Computed values

Crystal, Method, Remark, Result
Si25.3Ti8O66.7 glass, r2SCAN with HSE06's shift, a learned potential made the glass, calculated Tauc gap 4.87 eV; n at 633 nm 1.599
Si31.4Na3.9O64.7 glass, r2SCAN with HSE06's shift, a learned potential made the glass, calculated Tauc gap 7.165 eV; n at 633 nm 1.480
GeSeS glass (atomic ratio Ge:Se:S = 9:81:10), r2SCAN with HSE06's shift, "a learned potential made the glass; this method failed a lab check: Tauc gap, between like materials", calculated Tauc gap 1.601 eV
GeAsTeSe glass (atomic ratio Ge:As:Te:Se = 26:44:21:9), r2SCAN with HSE06's shift, "a learned potential made the glass; this method failed a lab check: Tauc gap, between like materials", calculated Tauc gap 0.626 eV
Ti16.7Ta14.2O69 glass, r2SCAN with HSE06's shift, a learned potential made the glass, calculated Tauc gap 4.193 eV; n at 633 nm 2.250
amorphous Ga61Si24In8Zn7 oxide, r2SCAN with HSE06's shift, a learned potential made the glass, calculated Tauc gap 3.729 eV; n at 633 nm 1.773
SbTeSe glass (atomic ratio Sb:Te:Se = 35:42:23), r2SCAN with HSE06's shift, "a learned potential made the glass; this method failed a lab check: Tauc gap, between like materials", calculated Tauc gap 0.869 eV
amorphous Ge37Te36Se27, r2SCAN with HSE06's shift, "a learned potential made the glass; this method failed a lab check: Tauc gap, between like materials", calculated Tauc gap 0.637 eV
Hf21.7Sr10.8Al2.6Zr2.2O62.6 glass, r2SCAN with HSE06's shift, a learned potential made the glass, calculated Tauc gap 5.388 eV; n at 633 nm 1.950
Si23.4Al13.2O57.1N6.3 glass, r2SCAN with HSE06's shift, a learned potential made the glass, calculated Tauc gap 6.130 eV; n at 633 nm 1.588
Hf26.8Al8.3Sc2.6O46.7N15.6 glass, r2SCAN with HSE06's shift, a learned potential made the glass, calculated Tauc gap 3.898 eV; n at 633 nm 2.199
Al24Zn10.8P5.2O59.9 glass, r2SCAN with HSE06's shift, a learned potential made the glass, calculated Tauc gap 4.529 eV; n at 633 nm 1.667